Computed values

r2SCAN meta-GGA gives CaCu2SiS4 in I-42m an electron mass (in the ab plane) of 1.2 m_e and an electron mass (along c) of 0.68 m_e.

r2SCAN meta-GGA predicts that LaPt₈Sr₃ in R3m, rhombohedral has an interband ε2 (0.5 eV) of 39, an interband ε2 (0.75 eV) of 24, an interband ε2 (1 eV) of 28, an interband ε2 (1.25 eV) of 24, an interband ε2 (1.5 eV) of 29 and an interband ε2 (2 eV) of 21.

r2SCAN meta-GGA gives Pb₃TeZr₅ in P6₃/mcm, hexagonal a plasma frequency of 2.11 eV, a rms Fermi velocity of 3.74 ×10⁵ m/s, a resistivity times mean free path of 43.6 ×10⁻¹⁶ Ω m², a lowest plasma frequency of 1.82 eV, a highest plasma frequency of 2.58 eV and a resistivity times mean free path along best axis of 30.8 ×10⁻¹⁶ Ω m².

HSE06 hybrid DFT gives cadmium gallate in P-42m, tetragonal (remark: without LO-TO splitting) a highest zone-center phonon frequency of 693 cm-1.

PBEsol+D3 gives Cu₂HgIn₂S₅ in Cm, monoclinic a volume of 21.3 Å³/atom.

r2SCAN meta-GGA gives ZnPtTeO6 in P-31c (at 600 K) a cubic forces at classical thermal displacements percent of harmonic of 17, a four phonon percent of heat carrying phonons scattering of 15 and a tunnelling percent of conductivity of 9.

Stillinger-Weber (force field) gives Hg₆SSeTe₄ in P3m1, trigonal a lowest optical phonon at the zone centre (negative if imaginary) of 19.26 cm⁻¹.

HSE06 hybrid DFT predicts that rhodium oxyhydroxide in Pmn2₁, orthorhombic has a theoretical least direct gap of 3.20 eV and a theoretical band gap with spin-orbit coupling of 2.74 eV.